Calculated properties

DFT (r2SCAN) gives ScSbO4 in Cmmm a molar heat capacity at constant volume at 50 K of 9.6 J/(mol K), a molar heat capacity at constant volume at 100 K of 36.6 J/(mol K), a molar heat capacity at constant volume at 200 K of 82.8 J/(mol K), a molar heat capacity at constant volume at 298 K of 109.2 J/(mol K), a molar heat capacity at constant volume at 600 K of 136.8 J/(mol K) and a molar heat capacity at constant volume at 1000 K of 144.6 J/(mol K). r2SCAN, harmonic, at constant volume predicts that Ni5Si3 in P6_3/mcm has a harmonic heat capacity C_V at 298 K (r2SCAN) of 176.0 J/(mol K). PBEsol+DMFT predicts that CuLu2O4 in I4/mmm (fixed La2CuO4 cell) has an electronic specific heat coefficient of 3.766 mJ/(mol K²). PBEsol+DMFT predicts that the (100) facet of SnPtRuSc in I-4m2 (4.3-Å-thick slab) has an electronic specific heat coefficient of 3.428 mJ/(mol K²). DFT (r2SCAN) gives Pt3Cu in Cmmm an E_hull of 0.0 meV/atom, an E_coh per atom of 5.38 eV per atom, a density of states at the Fermi energy of 0.73 per eV per atom, an unrenormalised electronic heat capacity coefficient of 6.84 mJ/(mol K²), a ρ_calc of 18.62 g/cm³ and a formation energy with SOC of -0.131 eV per atom. DFT (r2SCAN) predicts that B4TeO8 in C2/c has a molar heat capacity at constant volume at 50 K of 14 J/(mol K), a molar heat capacity at constant volume at 100 K of 44 J/(mol K), a molar heat capacity at constant volume at 200 K of 110 J/(mol K), a molar heat capacity at constant volume at 298 K of 168 J/(mol K), a molar heat capacity at constant volume at 600 K of 261 J/(mol K) and a molar heat capacity at constant volume at 1000 K of 298 J/(mol K). DFT (r2SCAN) predicts that LaMgZn2Ga2 in P-3m1 has an E_hull of 26 meV/atom, an E_coh per atom of 2.85 eV per atom, a density of states at the Fermi energy of 0.40 per eV per atom, an unrenormalised electronic heat capacity coefficient of 5.64 mJ/(mol K²) and a ρ_calc of 6.03 g/cm³. DFT (r2SCAN) predicts that Sn3Sc4Y2O2 in I4/mmm has an E_hull of 33 meV/atom, an E_coh per atom of 5.33 eV per atom, a density of states at the Fermi energy of 0.53 per eV per atom, an unrenormalised electronic heat capacity coefficient of 13.6 mJ/(mol K²), a ρ_calc of 5.33 g/cm³ and a formation energy with SOC of -1.711 eV per atom. DFT (r2SCAN) gives NbCu2KS4 in Ama2 a S_vib at 50 K of 41.6 J/(mol K), a S_vib at 100 K of 103.2 J/(mol K), a S_vib at 200 K of 200.8 J/(mol K), a S_vib at 298 K of 269.6 J/(mol K), a S_vib at 600 K of 402.4 J/(mol K) and a S_vib at 1000 K of 502.4 J/(mol K). PBEsol+DMFT gives TiNiP in P-6m2 an electronic specific heat coefficient of 6.705 mJ/(mol K²). DFT-PBEsol gives Pt3Ru in Pm-3m an average linear thermal expansion coefficient at 300 K of 7.907 ×10⁻⁶ K⁻¹, a thermodynamic Grüneisen parameter γ_th at 300 K of 2.528, an isobaric heat capacity at 300 K of 101.76 J/(mol K) and an entropy at 298.15 K of 149.76 J/(mol K). r2SCAN+rVV10 predicts that Cs2NaInCl6 in Fm-3m has a S_vib at 50 K of 78 J/(mol K), a S_vib at 100 K of 184 J/(mol K), a S_vib at 200 K of 329 J/(mol K), a S_vib at 298 K of 422 J/(mol K), a S_vib at 600 K of 593 J/(mol K) and a S_vib at 1000 K of 719 J/(mol K).